DFT results

Compound; Symmetry; Method; Result
NiH; Fm-3m; PBE; "unit-cell volume (Z = 4) 51.49 Å³; volume per atom 6.437 Å³"
MgZn4SSe4; R3m, no. 160; PBEsol; "unit cell volume (hexagonal axes) 670.4 Å³; number of formula units Z 3; volume per atom 22.35 Å³"